DFT results

- perovskite potassium nickel trifluoride (Pm-3m, no. 221): LAK (remark: in its own antiferromagnetic order) total magnetic moment 0.00 μB/formula unit
- Rb4N2Cl3 (C2/c, no. 15): r2SCAN+rVV10 net moment 1.00 μB/formula unit
- GaFe4V3 (Pmmm, no. 47): DFT (LDA) (remark: doubtful: the run may have ended in a false, metastable or unconverged electronic or spin state) total spin moment 0.00 μB per formula unit
- WMoCo2Al4 (Pmm2): DFT (PBE) (remark: not the ground state) net moment per formula unit 1.13 μB
- W2SnO8 (P2/c, no. 13): DFT (r2SCAN) total magnetic moment per formula unit 0.00 μB
- Mg4HfPd15 (P4/mmm): DFT (r2SCAN) net moment per formula unit 0.00 μB
- AlAuSe2 (R-3m, no. 166): r2SCAN+rVV10 total spin moment 0.00 μB/formula unit
- GaSiO3 (P-31m, no. 162): DFT (r2SCAN) total magnetic moment per formula unit 0.00 μB
- Mn2TiB6 (R-3m, no. 166): HSEsol (remark: another spin order may be lower) M_tot 6.01 μB per formula unit
- CsRb2Ag2GaS4 (P21/c): r2SCAN+rVV10 magnetic moment per formula unit 0.00 μB
- LiNa4F5 (Immm, no. 71): DFT (r2SCAN) total spin moment 0.00 μB per formula unit
- AcSnO (P4/nmm): rev-vdW-DF2 net magnetic moment 0.00 μB per formula unit
- MnKRbF5 (C2/m, no. 12): DFT (r2SCAN) (remark: another spin order may be lower) net magnetic moment 4.0 μB per formula unit
- U3Tl2SbO12 (C2/m, no. 12): r2SCAN+U magnetic moment per formula unit 1.00 μB
- LaNiO6I (P312): HISS (remark: other calculations of this phase find no net moment) magnetic moment per formula unit 2.00 μB
- ThZnN2 (P63/mmc, no. 194): hybrid DFT (HSE06) total magnetization per formula unit 0.00 Bohr magnetons